{"compound": "Co2GaAl", "space_group": "Fm-3m", "method": "r²SCAN", "highest mode slope [cm-1/GPa]": 3.2, "highest mode Gruneisen parameter": 1.63, "least Gruneisen parameter of modes from 50 cm-1": 1.63, "bulk modulus [GPa]": 175}